First-principles data

crystal, symmetry, case, experiment, method, remark, result
ScAl3N4 (010) [wurtzite (11-20)] with an Al (111) overlayer, -, -, -, r²SCAN+rVV10, -, shortest distance across 1.90 Å; interface dipole 1.33 eV
beta-ReCl4, P2/c, "(011) surface, ending in Cl over Cl, Cl and Cl, from the bulk band edges", -, r²SCAN+rVV10, -, surface electron affinity 5.40 eV
MgRh6Bi4, "P-6m2, hexagonal", -, -, r2SCAN, -, states at the Fermi level per eV per atom of its element (Rh 4d) 0.69; states at the Fermi level per eV per atom of its element (Bi 6s) 0.072; states at the Fermi level per eV per atom of its element (Bi 6p) 0.31
X1-Lu2SiO5, -, "O_i, Δμ at the growth limit of lowest defect ΔH_f", -, r²SCAN with HSE06 band edges, further charges may be stable, formation energy with Fermi level at valence band top (charge 0) 2.66 eV; formation energy with Fermi level at valence band top (charge -1) 5.29 eV; formation energy with Fermi level at valence band top (charge -2) 7.60 eV
Ag3P11, "Cm, monoclinic", at 3 gigapascals, -, vdW-DF3-opt1, -, calculated band gap 0.75 eV
rhombohedral Al4C3, "R-3m, rhombohedral", -, -, r2SCAN, -, mean phonon frequency (Al) 366 cm-1; mean phonon frequency (C) 623 cm-1
Ir2B, "R-3m, rhombohedral", without spin polarization, -, r2SCAN, -, volume 12.0 Å³/atom
KBa2AcF8, "I-4m2, tetragonal", -, -, r2SCAN, -, hole mass (in the ab plane) 12 m_e
Cs2KLuAs2, "Ibam, orthorhombic", -, -, r²SCAN+rVV10, -, quadrupole coupling size (K) 5.05 MHz; highest NQR line (K) 2.56 MHz; field gradient Vzz (Lu) -13.3 ×10²¹ V/m²; field gradient's asymmetry (Lu) 0.11; quadrupole coupling size (Lu) 1118 MHz; highest NQR line (Lu) 239 MHz
Ba3MgW2O9, "C2, monoclinic", -, -, r²SCAN+U shifted to the HSE06 gap, -, refractive index at 589 nm (along b) 1.70; refractive index at 589 nm (at 38° from c) 1.72; refractive index at 589 nm (at 37° from a) 2.42
half-Heusler VRuSb, F-43m, -, -, r2SCAN, -, largest longitudinal e 3.02 C/m²; largest longitudinal d 30.0 pC/N; largest shear d 52.0 pC/N; size of hydrostatic d 0.0 pC/N; largest longitudinal g 53.0 mV m/N; largest thickness coupling k2 8.0 %
PdPtCuIn, "I-4m2, tetragonal", -, -, r2SCAN, "metallic, and in good metals electrons carry most of the heat", bulk over shear modulus 3.05; longitudinal sound speed 4.36 km/s; transverse sound speed 2.08 km/s; mean sound speed 2.34 km/s; Debye temperature 281 K; minimum lattice thermal conductivity 0.77 W/(m K)
C8H40N4O16P4, "P21/c, monoclinic", -, -, r²SCAN+rVV10, -, formation energy -0.88 eV/atom
Pr8B7Cl7, "P-1, triclinic", -, -, r2SCAN, -, mean Bader basin volume (Pr) 22.0 Å³; mean Bader basin volume (B) 12.9 Å³; mean Bader basin volume (Cl) 27.4 Å³
Rb2MgI2Cl2, "I4/mmm, tetragonal", -, -, r²SCAN+rVV10, -, calculated band gap 4.25 eV
ordered BaTe0.25Se0.75, "Pmmm, orthorhombic", -, -, r²SCAN+rVV10, -, energy above hull 19 meV/atom; cohesive energy 4.75 eV/atom; density 5.01 g/cm³; formation energy with spin-orbit coupling -2.304 eV/atom
Nb2MoZn, "P4/mmm, tetragonal", -, -, HSE06, -, density of states within about 0.2 eV of the Fermi level 0.328 states/eV per atom; mean Fermi velocity 5.038 10⁵ m/s
LaPd3S4, Pm-3n, "(110) surface, ending in half a plane of Pd over LaS2 and, on the other side, ending in half a plane of Pd over PdS2", -, r2SCAN, -, mean surface energy 0.90 J/m²; mean tensile surface stress averaged over directions 0.6 N/m
Tl3PO4, "P63, hexagonal", -, -, r2SCAN, -, refractive indices for light polarised (across c) 2.046; refractive indices for light polarised (along c) 2.101
RhAuCu4, "Pmmm, orthorhombic", -, -, r2SCAN, -, density of states within about 0.2 eV of the Fermi level 0.691 states/eV per atom
RbCoSbCl6, P312, -, -, r²SCAN+U+rVV10, -, mean electron effective mass 26.00 m_e
rocksalt SrSe, "Fm-3m, cubic", geometry: r2SCAN-rVV10, "smallest direct gap 4.47 eV (NaCl type, single crystal, 2 K, direct gap at X point)", CAM-B3LYP, -, calculated least direct gap 6.60 eV
Ba2La4As3N2, "I4/mmm, tetragonal", -, -, PET-MAD-S 1.6 (machine-learned potential), -, elastic constant C44 16.95 GPa; Poisson's ratio (Hill average) 0.326; longitudinal speed of sound in a polycrystal 4.059 km/s; transverse speed of sound in a polycrystal 2.061 km/s; elastic Debye temperature 225.9 K
C7H9N, "Fdd2, orthorhombic", -, -, r²SCAN + spin-orbit coupling, -, valence spin splitting 0.00 meV; conduction spin splitting 0.00 meV
Ti2Au3, "C2/m, monoclinic", -, -, MACE-MPA-0 (machine-learned potential), without LO-TO splitting, highest zone-center phonon frequency 199 cm-1
double perovskite LiNd2OsO6, -, -, -, r2SCAN, -, bulk over shear modulus 2.04; longitudinal sound speed 5.06 km/s; transverse sound speed 2.75 km/s; mean sound speed 3.07 km/s; Debye temperature 398 K; minimum lattice thermal conductivity 1.1 W/(m K)
RhAgCu2, "Pmm2, orthorhombic", -, -, PBEsol+DMFT, -, largest lasting moment of a d shell in the paramagnet 0.217 μB; largest instantaneous moment of a d shell 1.247 μB; mass enhancement of the quasiparticles 1.254
Ho2Al3Ge4, "Cmce, orthorhombic", -, -, r2SCAN, -, elastic constant (C44) 61.8 GPa; elastic constant (C55) 43.4 GPa; elastic constant (C66) 48.4 GPa
SrAl2Sb2, "R-3m, rhombohedral", -, -, r²SCAN + spin-orbit coupling, -, valence spin splitting 0.00 meV; valence spin splitting coefficient α 0.00 eV Å; conduction spin splitting 0.00 meV; conduction spin splitting coefficient α 0.00 eV Å
Rb7Au4H, "C2/m, monoclinic", -, -, r2SCAN, -, "electrons per atom (filled shells, Rb 4p) 6.0; band centre from the Fermi level (filled shells, Rb 4p) -13.15 eV; electrons per atom (filled shells, Au 5d) 9.9; band centre from the Fermi level (filled shells, Au 5d) -4.09 eV; electrons per atom (filled shells, H 1s) 1.6; band centre from the Fermi level (filled shells, H 1s) -2.86 eV"
ordered K0.5Na0.5GeBr3, "C2/c, monoclinic", -, -, r²SCAN+rVV10, -, mean Bader basin volume (K) 22.1 Å³; mean Bader basin volume (Na) 11.1 Å³; mean Bader basin volume (Ge) 21.5 Å³; mean Bader basin volume (Br) 38.3 Å³
SnHg4Se2Te3, "R3m, rhombohedral", -, -, r2SCAN, doubtful: it includes the strain energy of another functional's geometry, formation energy -0.12 eV/atom